DFT results

Compound	Symmetry	Method	Result
WMoSe3S	P-6m2	r²SCAN+rVV10	phonon cut-off frequency ν_max 423 cm^-1; mean vibrational frequency 220 cm^-1; Debye temperature from the mean phonon frequency 422 K; width of the widest forbidden frequency range between phonon bands 0 cm^-1; zero-point vibrational energy (ZPVE) 40.9 meV/atom; constant-volume specific heat capacity at 298 K 0.245 kJ/(kg K)
Ca2MgAsP	Cmc21	r2SCAN meta-GGA	phonon cut-off frequency ν_max 389 cm^-1; maximum longitudinal phonon frequency at the Gamma point 389 cm^-1; mean vibrational frequency 193 cm^-1; Debye temperature from the mean phonon frequency 370 K; width of the widest forbidden frequency range between phonon bands 9 cm^-1; zero-point vibrational energy (ZPVE) 35.8 meV/atom